First-principles data

crystal & space group & system & theory & remark & result & observed \\
\hline
FeNiP$_{4}$ & P2/m, no. 10 & - & DFT-r2SCAN & - & (ρλ)_max (worst transport axis) 154 ×10⁻¹⁶ Ω m² & - \\
barium fluorosilicate & R-3m, no. 166 & - & DFT-r2SCAN & - & heat of formation -3.84 eV atom⁻¹ & formation enthalpy = -705.6 kcal/mol (298 K) \\
NiSr on amorphous Al2O3 & - & - & DFT-r2SCAN & a learned potential made the glass; this method failed a lab check: effective work function on HfO₂ & effective work function (EWF) 3.340 eV & - \\
AlVO4 & C2/m & interstitial V & r2SCAN with HSE06 band edges & further charges may be stable & E(3+/2+) - E$_{VBM}$ 2.27 eV; E$_{CBM}$ - E(3+/2+) 1.60 eV & - \\
Al$_{11}$SiZr$_{4}$ & Pmmm, no. 47 & - & DFT-r2SCAN & - & electric field gradient V$_{zz}$ at Si 3.82 ×10²¹ V/m²; EFG asymmetry parameter η at the Si site 0.04 & - \\
Sc$_{3}$InN(100)/CsPbF$_{3}$(100) interface & - & - & r2SCAN+rVV10 & this method failed a lab check: work of separation & work of separation 1.11 J m⁻² & - \\
SSe$_{3}$TiW & P3m1, no. 156 & - & GFN1-xTB (tight binding) & doubtful: it relaxed to a cell whose proportions differ from the given one's by over 8% & lowest ω$_{opt}$(Γ) (< 0 if imaginary) 30.19 cm^-1 & - \\
Ag2Au3Ge & Cmmm & - & DFT-r2SCAN & - & computed electronic band gap 0.00 eV & - \\
Ba$_{2}$Cu$_{2}$Sr & P4/mbm, no. 127 & - & DFT-r2SCAN & - & electric field gradient V$_{zz}$ at Ba 5.18 ×10²¹ V/m²; EFG asymmetry parameter η at the Ba site 0.79; size of the Ba NMR quadrupolar coupling C$_{Q}$ 29.5 MHz; position of the highest-frequency peak in the barium NQR spectrum 16.2 MHz; electric field gradient V$_{zz}$ at Sr 0.88 ×10²¹ V/m²; EFG asymmetry parameter η at the Sr site 0.00 & - \\
PtGeS3 & C2/m & - & r2SCAN + spin-orbit coupling & - & valence-band spin splitting 0.00 meV; VB spin-splitting coefficient α 0.00 eV Å; SOC-induced conduction-band spin splitting 0.00 meV; CB spin-splitting coefficient α 0.00 eV Å & - \\
GaPd$_{8}$Te$_{2}$ & P-1, no. 2 & (001) slab, slab thickness = 12.7 Å & r2SCAN+SOC & doubtful: the cells may differ in a second way, such as a distortion that only some of them made, so their differences needn't come from the stated change & WF 4.69 eV & - \\
Ba$_{2}$CuPtSb$_{2}$ & P-6m2, no. 187 & (0001)-plane biaxial strain: -1.5% & DFT-r2SCAN & - & average DOS within approximately ±0.2 eV of the Fermi level 0.357 states/eV per atom; elastic strain energy 6.813 meV atom⁻¹; average in-plane stress (tensile positive) -2.498 GPa & - \\
AuZn$_{2}$ & Pnma, no. 62 & - & DFT-r2SCAN & - & rms electron velocity at the Fermi level 11.59 10⁵ m/s; ħω_p,a 6.71 eV; plasma frequency along the b axis 8.59 eV; plasma frequency for light polarized along c 7.67 eV & - \\
Ba$_{2}$CuGe$_{2}$Si & Fmmm, no. 69 & - & DFT-r2SCAN & - & volume 26.2 Å³ per atom & - \\
Ia-3 Gd2O3(110) on Fm-3m Cs2SnCl6(110) & - & - & r2SCAN+rVV10 with HSE06 band edges & 4f levels left out & valence band offset (Gd$_{2}$O$_{3}$ relative to Cs$_{2}$SnCl$_{6}$) 1.76 eV; conduction band offset (Gd$_{2}$O$_{3}$ relative to Cs$_{2}$SnCl$_{6}$) 3.24 eV & - \\
stannous phosphate & P2$_{1}$/c, no. 14 & - & DFT-r2SCAN & - & number of electrons in occupied 5s states per Sn atom 1.7; occupied Sn 5s band centre relative to the VBM -3.40 eV; number of electrons in occupied 5p states per Sn atom 1.1; occupied Sn 5p band centre relative to the VBM -3.11 eV; number of electrons in occupied 3p states per P atom 1.1; occupied P 3p band centre relative to the VBM -5.91 eV & - \\
O$_{8}$Pb$_{6}$Si & P31c, no. 159 & - & DFT-r2SCAN & - & magnetic moment 0.00 μB per atom & - \\
Mg2MnRh9 & P4/mmm & - & DFT-r2SCAN & - & density of states at the Fermi energy 0.99 per eV per atom & - \\
AlCu$_{2}$S$_{2}$Se & Cc, no. 9 & - & DFT-r2SCAN & - & electric field gradient V$_{zz}$ at Al -0.82 ×10²¹ V/m²; EFG asymmetry parameter η at the Al site 0.49; size of the Al NMR quadrupolar coupling C$_{Q}$ 2.90 MHz; position of the highest-frequency peak in the aluminum NQR spectrum 0.834 MHz; electric field gradient V$_{zz}$ at Se -5.53 ×10²¹ V/m²; EFG asymmetry parameter η at the Se site 0.17 & - \\
Pt$_{2}$YZn & Pnma, no. 62 & - & DFT-r2SCAN & - & plasma energy 3.75 eV; Fermi velocity v$_{F}$ (rms) 4.52 ×10⁵ m/s; resistivity–mean free path product (ρλ) 18.0 ×10⁻¹⁶ Ω m²; minimum plasma frequency 3.05 eV; largest principal value of ω$_{p}$ 4.83 eV; ρλ along the most favorable axis 11.7 ×10⁻¹⁶ Ω m² & - \\
Ga$_{2}$Se$_{2}$Te & Cc, no. 9 & - & r2SCAN + spin-orbit coupling & - & valence-band spin splitting 5 meV; VB spin-splitting coefficient α 0.18 eV Å; SOC-induced conduction-band spin splitting 9 meV; CB spin-splitting coefficient α 0.35 eV Å & - \\
Bi$_{5}$Ca$_{2}$Sn & Cmmm, no. 65 & - & r2SCAN+rVV10 & - & number of electrons in occupied 5s states per Sn atom 1.8; Sn 5s-band center vs. E$_{F}$ (occupied states) -6.74 eV; number of electrons in occupied 5p states per Sn atom 2.7; Sn 5p-band center vs. E$_{F}$ (occupied states) -2.60 eV; number of electrons in occupied 6s states per Bi atom 1.9; Bi 6s-band center vs. E$_{F}$ (occupied states) -10.91 eV & - \\
CsCuF$_{6}$Zn & P312, no. 149 & - & r2SCAN shifted to the HSE06 gap & - & direct-transition absorption onset at α = 1 × 10⁴ cm⁻¹ 3.80 eV; computed E$_{onset}$ − E$_{g}$ 0.02 eV; direct-transition absorption onset at α = 10 × 10⁴ cm⁻¹ 3.89 eV; linear absorption coefficient (direct transitions, 589 nm) 0.00 per μm; ideal PCE at 0.5 μm absorber thickness (direct transitions only) 0.3 % & - \\
AgCoPdO4 & Imma & at 600 K & r2SCAN+U & - & cubic anharmonicity of the forces at classical thermal amplitudes as a percentage of the harmonic term 19; percent of heat-carrying phonon scattering due to four-phonon processes 11; Wigner coherence term as a percentage of total κ$_{L}$ 8 & - \\